DFT results

crystal & space group & theory & result \\
\hline
thallium indium uranium selenide Tl$_3$InU$_2$Se$_6$ & C2/m & r2SCAN+rVV10 & nearest neighbours (In–Se) 2.85 Å; nearest neighbours (U–Se) 2.89 Å; nearest neighbours (Tl–Se) 3.25 Å \\
tin vanadium sulfide SnV$_3$S$_6$ & P6$_3$/mcm & r2SCAN & nearest neighbours (V–S) 2.37 Å; nearest neighbours (Sn–S) 2.84 Å \\
NiAlCrO4 & P4122 & r2SCAN+U & nearest neighbours (Al–O) 1.78 Å; nearest neighbours (Cr–O) 1.98 Å; nearest neighbours (Ni–O) 2.05 Å \\
silver gold telluride AgAuTe & F$\bar{4}$3m & r2SCAN & nearest neighbours (Ag–Au) 2.85 Å; nearest neighbours (Au–Te) 2.85 Å \\
nickel iridium selenide NiIrSe$_4$ & P2/m & r2SCAN+rVV10 & nearest neighbours (Ni–Se) 2.37 Å; nearest neighbours (Ir–Se) 2.46 Å \\
BaInAl & Pnma & r2SCAN & nearest neighbours (In–Al) 2.91 Å; nearest neighbours (Ba–Al) 3.44 Å \\
yttrium zinc selenide Y$_2$Zn$_2$Se & R$\bar{3}$m & r2SCAN & nearest neighbours (Zn–Zn) 2.38 Å; nearest neighbours (Y–Se) 2.94 Å \\
ordered Ba$_{0.75}$Ca$_{0.25}$S & P4/mmm & r2SCAN+rVV10 & nearest neighbours (Ca–S) 2.92 Å; nearest neighbours (Ba–S) 3.02 Å \\
ruthenium oxide RuO$_2$ & C2/m & r2SCAN & nearest neighbours (Ru–O) 1.91 Å \\
Pd8InSn2 & C2/m & r2SCAN & nearest neighbours (Pd–Sn) 2.64 Å; nearest neighbours (Pd–In) 2.72 Å \\
barium niobium oxide Ba$_3$Nb$_{16}$O$_{23}$ & Cmmm & r2SCAN & nearest neighbours (Nb–O) 2.05 Å; nearest neighbours (Ba–O) 2.88 Å \\
Sc-Ni-Ir compound ScNiIr & Imma & r2SCAN & nearest neighbours (Ni–Ni) 2.41 Å; nearest neighbours (Ni–Ir) 2.51 Å; nearest neighbours (Sc–Ir) 2.87 Å \\
silver copper aluminum selenide AgCuAl$_2$Se$_4$ & I$\bar{4}$2m & r2SCAN & nearest neighbours (Al–Se) 2.42 Å; nearest neighbours (Cu–Se) 2.42 Å; nearest neighbours (Ag–Se) 2.61 Å \\
Cu2Co3MnO8 & P4332 & r2SCAN+U & nearest neighbours (Co–O) 1.91 Å; nearest neighbours (Cu–O) 1.91 Å; nearest neighbours (Mn–O) 1.92 Å \\
Hf-Co compound Hf$_5$Co$_4$ & C2/m & r2SCAN & nearest neighbours (Co–Co) 2.30 Å; nearest neighbours (Hf–Co) 2.52 Å \\
YMgSi2 & Pnma & r2SCAN & nearest neighbours (Si–Si) 2.39 Å; nearest neighbours (Mg–Si) 2.59 Å; nearest neighbours (Y–Si) 3.00 Å \\
La2PdPt4As3 & P-4m2 & r2SCAN & nearest neighbours (Pt–As) 2.41 Å; nearest neighbours (Pd–Pt) 2.60 Å; nearest neighbours (La–Pt) 3.32 Å \\
W$_2$O$_3$I$_4$ & P2/m & r2SCAN+U+rVV10 & nearest neighbours (W–O) 1.83 Å; nearest neighbours (W–I) 2.73 Å \\
Fe-Ni compound Fe$_5$Ni$_4$ & I4/mmm & r2SCAN & nearest neighbours (Fe–Fe) 2.44 Å; nearest neighbours (Fe–Ni) 2.49 Å \\
hafnium zinc silicide Hf$_2$ZnSi$_2$ & C2/m & r2SCAN & nearest neighbours (Si–Si) 2.38 Å; nearest neighbours (Zn–Si) 2.40 Å; nearest neighbours (Hf–Si) 2.71 Å \\
CsLi2I3 & P-4m2 & r2SCAN+rVV10 & nearest neighbours (Li–I) 2.75 Å; nearest neighbours (Cs–I) 3.90 Å \\
double perovskite Ca$_2$LuTaO$_6$ & - & r2SCAN & nearest neighbours (Ta–O) 1.99 Å; nearest neighbours (Lu–O) 2.19 Å; nearest neighbours (Ca–O) 2.32 Å \\
radium scandium fluoride RaSc$_2$F$_8$ & C2/m & r2SCAN & nearest neighbours (Sc–F) 2.11 Å; nearest neighbours (Ra–F) 2.78 Å \\
Ag2MnSiSe4 & Pmn21 & r2SCAN+rVV10 & nearest neighbours (Si–Se) 2.27 Å; nearest neighbours (Mn–Se) 2.50 Å; nearest neighbours (Ag–Se) 2.59 Å \\